Cr4ZnC2As in P-6m2
functional: r²SCAN
maximum integrated spin magnetization within an atomic sphere: 2.03 μB
energy by which the best altermagnetic configuration is favored over the best non-altermagnetic one: -28 meV per magnetic atom

CaRu2Ge2 in I4/mmm, dilute B solute on Ge's site
functional: r²SCAN
remark: with a chemical potential of -1.0 eV for the replaced atom
E_sol relative to the pure solute element: -0.32 eV

wurtzite BeTe in P63mc, Te vacancy, in the growth that favours it most
functional: r²SCAN with HSE06 band edges
remark: further charges may be stable
ΔHf (EF = E_VBM + Eg/2): 3.90 eV

Sc2SeTe2 in R-3m, #166
functional: LDA
mean atomic volume: 25.4 Å^3/atom